crystal; symmetry; case; observed; functional; remark; result
ZnBr₂ (zinc(II) bromide); P3₁21, No. 152; -; -; DFT (r2SCAN); -; "frequency shift per unit pressure of the highest Gamma-point phonon 5.88 cm⁻¹ per GPa; Gruneisen parameter of the highest-frequency Gamma-point phonon 0.27; dω/dP of the highest Raman-active mode 5.88 cm⁻¹ per GPa; minimum Grüneisen parameter of zone-center modes above 50 cm⁻¹ 0.05; B (hydrostatic compression) 10 GPa; highest Γ-point phonon frequency without LO–TO splitting 227 cm-1"
rhombohedral BaTiO3; R3m; +3% uniaxial strain along [0001], other dimensions held; BaTiO3 (P4mm): electron mass = 6.5 m_e (n-type); DFT-PBEsol; doubtful; electron effective mass m* 1.26 m0
AcIrIn5; P4/mmm; -; -; PBEsol with the coupling to phonons; -; linear specific heat coefficient 7.32 mJ/(mol K²)
Sc₂MoO₆; P3̄1m, No. 162; -; -; r2SCAN+rVV10 with independent particles and HSE06's gap, at 589 nm; -; "refractive-index anisotropy Δn at 589 nm (when below the direct energy gap) 0.157; refractive index at 589 nm (for photon energies below the direct gap) 2.66"
Nb₂Si₂C₃; I4/mmm, No. 139; -; -; DFT (r2SCAN); -; formation energy per atom 0.4 eV/atom
ZnIn₂S₄ (zinc thioindate); P2₁/m, No. 11; -; -; r2SCAN+rVV10; -; "hole effective mass in the heaviest direction 6.79 m0; vertical energy spacing from the valence band edge to the next band below 0.23 eV; smallest splitting between the lowest and next conduction bands near the conduction band minimum 0.44 eV; smallest energy separation to the next band among states near the valence band maximum 0.13 eV; average in-plane hole effective mass 4.40 m0"
Ru2Ir; P-3m1; -; -; DFT (r2SCAN); -; ρ(300 K) 9 micro-ohm cm
magnesium metagermanate ilmenite; -; at 12 GPa; -; GLLB-SC; doubtful; hole eff. mass (directional harmonic avg.) 2.208 m0